Simulation summary

Experimentally, AgBC4N4 (P-43m) has a density of 1.964 g/cm³ (cubic, X-ray density). Within r2SCAN, AgBC₄N₄ [P4̄3m, No. 215] is found to have an energy above the convex hull of 585 meV/atom, a cohesive energy E_c of 5.56 eV/atom and a D_calc of 1.95 g/cm³.

Within r2SCAN, Si(PO₄)(OH) [C2/c, No. 15] is found to have an energy above the convex hull of 16 meV/atom, a cohesive energy E_c of 5.40 eV/atom and a D_calc of 3.30 g/cm³.

Within r²SCAN+U, RbCuCl₃ [C2/c, No. 15] is found to have an energy above the convex hull of 0.0 meV/atom and a D_calc of 3.27 g/cm³.

MnInTiSe₃ [P2₁/m, No. 11] was studied in r2SCAN, where its energy above the convex hull equals 86 meV/atom, its cohesive energy E_c equals 3.90 eV/atom and its D_calc equals 5.37 g/cm³.